| crystal | symmetry | method | DOS(E_F) [per eV per atom] |
|---|---|---|---|
| ScTiCu4GaAl | P4/mmm | r²SCAN | 0.25 |
| MnCu2Zn | Fm-3m | r²SCAN | 0.40 |
| La5Ni2Au | I4/mcm | r²SCAN | 0.89 |
| thallium manganese selenide Tl₃Mn₂Se₄ | C2/c | r2SCAN+rVV10 | 0.24 |